DFT results

compound	symmetry	system	method	remark	result
Sc3IrO	R-3c	-	r²SCAN	-	calculated band gap in the presence of spin-orbit coupling 0.00 eV
Pbcn CaNb2O6 (010) deposited on R-3c Al2O3 (01-12)	-	-	r2SCAN+rVV10	-	ideal work of separation 2.21 J/m^2; minimum distance across the interface d_min 1.82 Å; interface dipole barrier -0.38 eV
triclinic Ag3InF8	No. 1	-	r²SCAN	-	mean Bader effective charge Q_B of Ag 1.13 e; mean Bader effective charge Q_B of In 2.17 e; mean Bader effective charge Q_B of F -0.70 e
beta-sodium disulfide	-	-	r2SCAN with spin–orbit coupling	-	S (undoped, τ ∝ 1/DOS, 900 K) -868 μV K⁻¹
monoclinic Be2Hg8Se6Te3S	No. 5	-	HSE	doubtful: it includes the strain energy of another functional's geometry	excess enthalpy over a mechanical mixture of Imm2 BeHg4Se3Te2 and Imm2 BeHg4Se3S2 7.004 meV/atom
B2 ScRh	-	-	r²SCAN	-	averaged Sc self-IFC 135 N/m; averaged Rh self-IFC 120 N/m
AlxGa1−xN (x = 0.875)/InxGa1−xN (x = 0.0625) heterojunction, (0001) orientation, at the in-plane lattice constant of GaN	-	-	HSE06 with spin–orbit coupling	-	electron barrier from Al0.875Ga0.125N into In0.0625Ga0.9375N -1.290 eV; calculated energy gap of Al0.875Ga0.125N 4.799 eV; calculated energy gap of In0.0625Ga0.9375N 2.962 eV
a-HfO2 covered by crystalline Zr3Ti, interfacial oxygen 2 nm⁻²	-	-	r2SCAN with HSE06 band edges	a learned potential made the glass; doubtful	hole Schottky barrier 4.392 eV
tetragonal Co2HfGa	No. 123	-	r²SCAN	-	Co atomic magnetic moment μ(Co) 0.83 μB; Hf atomic magnetic moment μ(Hf) -0.20 μB
Mg2CoSe3	Cm	-	r2SCAN+rVV10	-	ΔH_f -1.05 eV per atom
tetragonal Li2SrSnS4	No. 121	-	r²SCAN	-	frequency of the strongest IR mode 350 cm⁻¹; band strength A of the most intense IR absorption 1766 km/mol; summed IR intensity ΣI_IR 2922 km/mol; highest polar LO phonon frequency 425 cm⁻¹
orthorhombic K2Mg3SiP4	No. 21	-	r²SCAN	-	lowest zone-center optical phonon frequency (negative if imaginary) 60.85 cm⁻¹; average lattice thermal conductivity at 300 K 2.055 W/m-K; average lattice thermal conductivity of the isotopically pure crystal at 300 K 2.085 W/m-K
monoclinic C10H18O6Zn	No. 14	-	r2SCAN+rVV10	-	2p orbital population per O atom (occupied states) 4.9; occupied O 2p band center relative to the valence band maximum -3.93 eV
Na3O4F	I4/mmm	-	GGA-PBEsol	-	lowest zone-center optical phonon frequency (negative if imaginary) -77.56 cm⁻¹
TlAgCuBr3	P21/m	-	r2SCAN+rVV10 shifted to the HSE06 gap	-	principal index of refraction at λ = 589 nm with vibration direction 31° from c 2.22; refractive index for 589 nm light polarised parallel to the b-axis 2.26; principal refractive index at 589 nm (17° from a) 2.27
monoclinic ZrMo2Se4Te2	No. 8	under biaxial strain of +1.5% in the (010) plane	rVV10	-	volume per atom 25.0 Å³ per atom
Pm-3m AuZn (110)/P6_3mc AlN (11-20)	-	-	r2SCAN+rVV10 with HSE06 band edges	this method failed a lab check: a barrier's change between two metals on one substrate	electron Schottky barrier 3.13 eV; hole Schottky barrier 2.52 eV
monoclinic Sc2Ni2Ga3	No. 12	-	r²SCAN	-	bulk elastic modulus 118 GPa
rhombohedral CeYAs2	No. 166	-	r2SCAN+rVV10	-	net magnetization 0.22 μ_B/atom
triclinic FrCo(SO4)2	No. 2	-	r2SCAN+U shifted to the HSE06 gap	-	calculated absorption onset energy minus bandgap 0.03 eV; optical absorption edge at 10 μm⁻¹ (direct transitions only) 2.87 eV; direct-transition absorption coefficient α(589 nm) 0.00 per μm; ideal solar conversion efficiency of a 0.5 micron thick PV cell without phonon-assisted absorption 8.2 %
CoRu5	Amm2	-	HSE	-	calculated band gap 0.00 eV
alpha-quartz silica	No. 154	defect pair of C replacing Si and a Si monovacancy	HSE	C_Si–v_Si(0) may not be converged; C_Si–v_Si can rearrange into a lower defect	total spin moment for q = 0 0 μB
hexagonal Ti3SnB	No. 194	-	r²SCAN	-	principal component of the electric field gradient at the titanium site 6.91 ×10²¹ V/m²; titanium electric field gradient (EFG) asymmetry parameter 0.57; Ti quadrupolar coupling magnitude 41.3 MHz; highest NQR transition frequency for Ti 8.55 MHz; principal component of the electric field gradient at the tin site -2.88 ×10²¹ V/m²; tin electric field gradient (EFG) asymmetry parameter 0.00
cubic lithium hexafluorophosphate	No. 225	-	HSE06+BSE	-	lowest direct exciton binding energy 3.424 eV; energy of the first bright exciton 8.313 eV; RI at 589 nm (incl. excitons) 1.388